{"compound": "Y₂IrInC", "space_group": "P4/mmm, No. 123", "method": "r2SCAN", "R(450 nm) [%]": 50, "R(550 nm) [%]": 49, "R(633 nm) [%]": 50, "R(650 nm) [%]": 49}
{"compound": "La₃Cu₄P₄F₂", "space_group": "I4/mmm, No. 139", "method": "r2SCAN", "R(450 nm) [%]": 40, "R(550 nm) [%]": 47, "R(633 nm) [%]": 44, "R(650 nm) [%]": 43}
{"compound": "Rh₅Zn₄Sn", "space_group": "P4/mmm, No. 123", "method": "r2SCAN", "R(450 nm) [%]": 51, "R(550 nm) [%]": 54, "R(633 nm) [%]": 54, "R(650 nm) [%]": 54}
{"compound": "Cu₃ZnTe₄", "space_group": "P4̄3m, No. 215", "method": "r2SCAN", "R(450 nm) [%]": 14, "R(550 nm) [%]": 8, "R(633 nm) [%]": 56, "R(650 nm) [%]": 65}
{"compound": "SrMgGa", "space_group": "C2/m, No. 12", "method": "r2SCAN", "R(450 nm) [%]": 56, "R(550 nm) [%]": 58, "R(633 nm) [%]": 59, "R(650 nm) [%]": 59}
{"compound": "RuPdGa₂", "space_group": "P4/mmm, No. 123", "method": "r2SCAN", "R(450 nm) [%]": 45, "R(550 nm) [%]": 44, "R(633 nm) [%]": 51, "R(650 nm) [%]": 53}
{"compound": "Sr₃La₃YTe₈", "space_group": "R3̄m, No. 166", "method": "r2SCAN+rVV10", "R(450 nm) [%]": 30, "R(550 nm) [%]": 20, "R(633 nm) [%]": 15, "R(650 nm) [%]": 14}
{"compound": "MgAgAs", "space_group": "Pnma, No. 62", "method": "r2SCAN", "R(450 nm) [%]": 52, "R(550 nm) [%]": 46, "R(633 nm) [%]": 45, "R(650 nm) [%]": 45}
{"compound": "MgGa₁₂", "space_group": "Im3̄, No. 204", "method": "r2SCAN", "R(450 nm) [%]": 90, "R(550 nm) [%]": 91, "R(633 nm) [%]": 91, "R(650 nm) [%]": 91}
{"compound": "Ni₃Pt", "space_group": "Pmm2, No. 25", "method": "r2SCAN", "R(450 nm) [%]": 64, "R(550 nm) [%]": 68, "R(633 nm) [%]": 71, "R(650 nm) [%]": 72}
{"compound": "Ba₃SrPd", "space_group": "Pm3̄m, No. 221", "method": "r2SCAN", "R(450 nm) [%]": 34, "R(550 nm) [%]": 56, "R(633 nm) [%]": 65, "R(650 nm) [%]": 63}
{"compound": "Li₂PuN₂", "space_group": "P3̄m1, No. 164", "method": "r2SCAN", "R(450 nm) [%]": 21, "R(550 nm) [%]": 22, "R(633 nm) [%]": 24, "R(650 nm) [%]": 24}
{"compound": "MgIn₂", "space_group": "C2/m, No. 12", "method": "r2SCAN", "R(450 nm) [%]": 90, "R(550 nm) [%]": 90, "R(633 nm) [%]": 90, "R(650 nm) [%]": 90}
{"compound": "Sc₄ZrIr₅", "space_group": "P4/mmm, No. 123", "method": "r2SCAN", "R(450 nm) [%]": 36, "R(550 nm) [%]": 50, "R(633 nm) [%]": 61, "R(650 nm) [%]": 63}
{"compound": "La₅Sn₃I", "space_group": "P6₃/mcm, No. 193", "method": "r2SCAN", "R(450 nm) [%]": 43, "R(550 nm) [%]": 46, "R(633 nm) [%]": 44, "R(650 nm) [%]": 43}
{"compound": "NiCu₄Al₅", "space_group": "C2/m, No. 12", "method": "r2SCAN", "R(450 nm) [%]": 57, "R(550 nm) [%]": 48, "R(633 nm) [%]": 47, "R(650 nm) [%]": 48}
{"compound": "La₂Ni₃RhSb₄", "space_group": "P4̄m2, No. 115", "method": "r2SCAN", "R(450 nm) [%]": 42, "R(550 nm) [%]": 48, "R(633 nm) [%]": 49, "R(650 nm) [%]": 50}
{"compound": "Pt₂Ag₂Au₅", "space_group": "P1̄, No. 2", "method": "r2SCAN", "R(450 nm) [%]": 54, "R(550 nm) [%]": 60, "R(633 nm) [%]": 64, "R(650 nm) [%]": 65}
{"compound": "Ca₂PdAuAl₄", "space_group": "Amm2, No. 38", "method": "r2SCAN", "R(450 nm) [%]": 54, "R(550 nm) [%]": 48, "R(633 nm) [%]": 50, "R(650 nm) [%]": 50}
{"compound": "RhPdPt", "space_group": "P3m1, No. 156", "method": "r2SCAN", "R(450 nm) [%]": 71, "R(550 nm) [%]": 76, "R(633 nm) [%]": 78, "R(650 nm) [%]": 78}
{"compound": "La₆P₃TeSe₂", "space_group": "C2/m, No. 12", "method": "r2SCAN+rVV10", "R(450 nm) [%]": 28, "R(550 nm) [%]": 24, "R(633 nm) [%]": 16, "R(650 nm) [%]": 14}
{"compound": "V₄AuC₂As", "space_group": "P6̄m2, No. 187", "method": "r2SCAN", "R(450 nm) [%]": 52, "R(550 nm) [%]": 60, "R(633 nm) [%]": 58, "R(650 nm) [%]": 58}
{"compound": "LaOsSi₃", "space_group": "I4mm, No. 107", "method": "r2SCAN", "R(450 nm) [%]": 50, "R(550 nm) [%]": 55, "R(633 nm) [%]": 54, "R(650 nm) [%]": 54}
{"compound": "LaMg₂Ga₂", "space_group": "I4/mmm, No. 139", "method": "r2SCAN", "R(450 nm) [%]": 54, "R(550 nm) [%]": 57, "R(633 nm) [%]": 57, "R(650 nm) [%]": 57}